First-principles data

- AuAlS2 (I-42d): N12 electron effective mass 0.20 electron masses
- potassium lutetium double molybdate (KLuMo2O8) (Pbcn): r2SCAN meta-GGA electron effective mass 5.20 electron masses